With DFT-r2SCAN, we obtain for tetragonal AlPt12Zr3 [P4/mmm, tetragonal] an E_f of -1.02 eV/atom.
Calculations on tetragonal AlLa2Ni4Sn3 [P-4m2, tetragonal] with DFT-r2SCAN yield an E_f of -0.57 eV/atom.
With BLYP, we obtain for CaZn2 [Imma] an E_f of -0.40 eV/atom. In the lab, it shows a formation enthalpy of -22.5 kcal/mol (298 K).
With DFT-r2SCAN, we obtain for Ti2V2C3 [R-3m] an E_f of -0.80 eV/atom.
With rev-vdW-DF2, we obtain for tetragonal BaCdGaMg2 [I4mm, tetragonal] (remark: doubtful: it includes the strain energy of another functional's geometry) an E_f of -0.31 eV/atom.
Calculations on Ti3AlN [P4/mbm] with DFT-r2SCAN yield an E_f of -1.05 eV/atom.
With MS1, we obtain for tetragonal Ir2NiPt [I-4m2, tetragonal] (remark: doubtful: it includes the strain energy of another functional's geometry) an E_f of 0.02 eV/atom.
Calculations on tetragonal Ga2NbV2 [P4/mbm, tetragonal] with SCAN+rVV10 (remark: doubtful: it includes the strain energy of another functional's geometry) yield an E_f of -0.30 eV/atom.
Calculations on orthorhombic Mg7Y2 [Cmcm, orthorhombic] with DFT-r2SCAN yield an E_f of -0.09 eV/atom.
Calculations on orthorhombic Hg5OP2Zn [I212121, orthorhombic] (spin-paired calculation) with r²SCAN+rVV10 yield an E_f of -0.03 eV/atom.
Calculations on Cu2MnGeS2Te2 [C2] with DFT-r2SCAN yield an E_f of -0.39 eV/atom.
Calculations on Fe4Al13 [C2/m] with DFT-r2SCAN yield an E_f of -0.19 eV/atom.
Calculations on trigonal MgSb2Zr [P-3m1, trigonal] with r²SCAN+rVV10 yield an E_f of -0.64 eV/atom.
With r²SCAN+D3(BJ), we obtain for HfV2S2Se3Te [Cm] an E_f of -0.99 eV/atom.
With DFT-PBEsol, we obtain for trigonal CN3Ta2Ti2 [P3m1, trigonal] an E_f of -1.15 eV/atom.
With DFT-r2SCAN, we obtain for tetragonal Ge2S8SiSn [P-4, tetragonal] an E_f of -0.50 eV/atom.
Calculations on tetragonal CHf2N [I41/amd, tetragonal] with DFT-r2SCAN yield an E_f of -1.57 eV/atom.
With rev-vdW-DF2, we obtain for Mo2WTe6 [C2/m] an E_f of -0.04 eV/atom.
With DFT-HSE06, we obtain for orthorhombic S5SnSr2 [P21212, orthorhombic] an E_f of -1.35 eV/atom.
With r²SCAN+rVV10, we obtain for monoclinic C6H4CdN4S2 [P21/m, monoclinic] an E_f of 0.03 eV/atom.
With DFT-r2SCAN, we obtain for Zr2Pd5Pt5 [C2/m] an E_f of -0.72 eV/atom.
With r²SCAN+rVV10, we obtain for LaPdSb2 [P4/nmm] an E_f of -0.99 eV/atom.
With RPA@r²SCAN, we obtain for tetragonal BNi2 [I4/mcm, tetragonal] an E_f of -0.21 eV/atom. In the lab, it shows a formation enthalpy of -63.8 kJ/mol, or -0.22 eV/atom (tetragonal, 298 K).
Calculations on hexagonal CGd5Ge3 [P63/mcm, hexagonal] with DFT-r2SCAN yield an E_f of -0.77 eV/atom.
Calculations on tetragonal GaSe [I4/mmm, tetragonal] with DFT-r2SCAN yield an E_f of -0.43 eV/atom. When GaSe (phase not stated) is measured, the formation enthalpy is -158.99 kJ/mol (298 K).
Calculations on MgScBi [P4/nmm] with DFT-PBEsol yield an E_f of -0.43 eV/atom.
Calculations on tetragonal Rh3Ti2 [I4/mmm, tetragonal] with DFT-r2SCAN yield an E_f of -0.76 eV/atom.
Calculations on monoclinic CoCu2O5Si [C2/m, monoclinic] with r²SCAN+U yield an E_f of -1.67 eV/atom.
With PBEsol+D3, we obtain for tetragonal CdSeTe2Zn2 [I-4m2, tetragonal] an E_f of -0.30 eV/atom.
Calculations on orthorhombic Cs2F4Sn [Pmmn, orthorhombic] with DFT-r2SCAN yield an E_f of -2.73 eV/atom.
With DFT-r2SCAN, we obtain for trigonal Ce2N10NaTh2Y5 [P3m1, trigonal] an E_f of -1.69 eV/atom.
With r²SCAN+rVV10, we obtain for tetragonal Bi4Br2O9Po2 [P4mm, tetragonal] an E_f of -1.25 eV/atom.